At the DFT-PBEsol level, Tl2Pd [#140] shows a calculated band gap of 0.00 eV. In experiments on Tl2Pd (I4/mcm), the band gap is 0 eV (C16, a metal, no gap).
At the DFT-r2SCAN level, PaGeAs [P4/nmm] shows an enthalpy of formation of -0.85 eV/atom.
At the MS2 level, hcp Cd [P63/mmc] (at 4 GPa) (remark: doubtful: the cell's symmetry or starting geometry may have kept it from a lower structure) shows a DOS within ~0.2 eV of E_F of 0.281 states/eV per atom and a mean Fermi velocity ⟨v_F⟩ of 11.43 10⁵ m/s.
According to DFT-PBE, PrB2O4Br [P-1] has a mass density of 4.46 g/cm^3 and an energy relative to competing phases of 1 meV per atom.
According to EAM (force field), an AuCo3(111) slab [#221] (thickness t = 8.4 Å) has a surface energy of 1.59 J/m^2.
At the r2SCAN+rVV10 level, SnHg2Se4 [#7] shows a total magnetic moment per atom of 0.00 μB/atom.
At the DFT-r2SCAN level, Ba3KSbO6 [#167] shows a V/N of 17.4 Å³/atom.
At the PBE0 level, Cd2SSe [#8] ((100) biaxial strain, ε = +0.5%) shows a calculated smallest valence-to-conduction band gap at the same k-point of 2.338 eV.